{"formula": "CaMg2CrN4", "sg": "Pmn21", "xc": "hybrid DFT (HSE06)", "calculated least direct gap [eV]": 3.04, "calculated band gap with spin-orbit coupling [eV]": 2.87}
{"formula": "CaNiF4", "sg": "C2/c", "xc": "hybrid DFT (HSE06)", "calculated least direct gap [eV]": 6.40}
{"formula": "RbWF6", "sg": "P-1", "xc": "r2SCAN+U", "calculated least direct gap [eV]": 2.04, "calculated band gap with spin-orbit coupling [eV]": 1.96}
{"formula": "C2H4LiNaO5", "sg": "P-1", "xc": "hybrid DFT (HSE06)", "calculated least direct gap [eV]": 6.58, "calculated band gap with spin-orbit coupling [eV]": 6.53}
{"formula": "BaAgCrTe3", "sg": "P21/m", "xc": "hybrid DFT (HSE06)", "calculated least direct gap [eV]": 0.61}
{"formula": "GaAs", "experimental value": "band gap = 1.42 eV (300 K), band gap = 1.42 eV (300 K, bulk), density = 5.36 g/cm³ (zincblende)", "xc": "HSEsol", "calculated least direct gap [eV]": 1.42, "calculated band gap with spin-orbit coupling [eV]": 1.30, "density [g/cm³]": 5.39, "energy above competing phases [meV/atom]": -450}
{"formula": "Ba2Cu2Se2S", "sg": "C2/m", "xc": "hybrid DFT (HSE06)", "calculated least direct gap [eV]": 2.00, "calculated band gap with spin-orbit coupling [eV]": 1.94}
{"formula": "CsAlW2O8", "sg": "P-3m1", "xc": "hybrid DFT (HSE06)", "calculated least direct gap [eV]": 6.31}
{"formula": "Rh2MoO6", "sg": "P42/mnm", "xc": "r2SCANh", "calculated least direct gap [eV]": 0.51, "density [g/cm³]": 6.91, "energy above competing phases [meV/atom]": -8}
{"formula": "K3BeCl5", "sg": "I4/mcm", "xc": "hybrid DFT (HSE06)", "calculated least direct gap [eV]": 6.85, "calculated band gap with spin-orbit coupling [eV]": 6.68}
{"formula": "CuGeIrS4", "sg": "Imma", "xc": "DFT (r2SCAN)", "calculated least direct gap [eV]": 0.86, "calculated band gap with spin-orbit coupling [eV]": 0.78}
{"formula": "Ca[B(OH)4]2", "sg": "P-1", "xc": "hybrid DFT (HSE06)", "calculated least direct gap [eV]": 7.36, "calculated band gap with spin-orbit coupling [eV]": 7.26}